DFT results

Compound	Symmetry	Theory	Remark	Vibrational free energy (50 K) [meV/atom]	Vibrational free energy (100 K) [meV/atom]	Vibrational free energy (200 K) [meV/atom]	Vibrational free energy (298 K) [meV/atom]	Vibrational free energy (600 K) [meV/atom]	Vibrational free energy (1000 K) [meV/atom]
K2GeSe3	P-1	r2SCAN+rVV10	-	23	16	-11	-50	-211	-484
Ba2CaCu2ZnO6	P4/mmm	DFT (r2SCAN)	-	49	46	33	10	-100	-302
Mg2EuSb2	P-3m1	r2SCAN+rVV10	-	26	21	-2	-37	-185	-442
ZnLa2O4	Pnma	DFT (r2SCAN)	-	50	48	34	12	-95	-295
CsCl-type CdYb	-	DFT (r2SCAN)	-	12	3	-33	-80	-270	-582
FeBaTeO6	P312	r2SCAN+U	Force constants that were fitted to randomly displaced supercells do give a clearly imaginary mode, which these waves may have missed	66	64	53	36	-55	-230
AgIn3As2Se2	P-4m2	r2SCAN+rVV10	-	23	17	-10	-48	-207	-478
Ca5Ge2P6	Pbam	DFT (r2SCAN)	-	38	35	21	-4	-122	-338